Q: What does r2SCAN give for LaRuSi3 in I4mm, #107?
A: The unit cell volume (Z = 2) is 181.2 Å³.

Q: What does r2SCAN give for MnPtBe in Cmcm?
A: The unit cell volume (Z = 4) is 148.3 Å³ and the volume per atom is 12.36 Å³.

Q: What does r2SCAN give for ytterbium(III) fluoride in Pnma, #62?
A: The unit cell volume is 189.1 Å³ and the number of formula units Z is 4.

Q: What does r2SCAN give for Pd2ZnAl in Fm-3m, #225?
A: The unit cell volume is 224.8 Å³ and the number of formula units Z is 4.

Task: estimate the PBEsol result for TiNiGeSi in Pm, #6.
Answer: unit cell volume 111.6 Å³, number of formula units Z 2 and volume per atom 13.95 Å³

Q: What does MACE-MPA-0 (machine-learned potential) give for SrNiAl2 in Cmcm, #63?
A: The unit cell volume is 334.0 Å³ and the number of formula units Z is 4.

Task: estimate the PW91 result for ordered Ga0.5Al0.5P in P3m1, #156.
Answer: unit cell volume (4 atoms) 84.20 Å³

Task: estimate the r2SCAN result for LiMgAlH6 in P63, #173.
Answer: unit cell volume (Z = 2) 185.6 Å³

Q: What does r2SCAN give for VCrB3 in Cmcm, #63?
A: The unit cell volume is 164.2 Å³ and the number of atoms in the cell is 20.

Q: What does PBEsol give for MgB2C2 in Pnnm, #58?
A: The unit cell volume (Z = 2) is 91.54 Å³.

Task: estimate the r²SCAN+rVV10 result for Tl3HgBr5 in I4/mcm, #140.
Answer: unit cell volume (36 atoms) 1138 Å³

Task: estimate the r2SCAN result for ordered W0.25Mo0.75Re in C2, #5.
Answer: unit cell volume 245.6 Å³ and number of atoms in the cell 16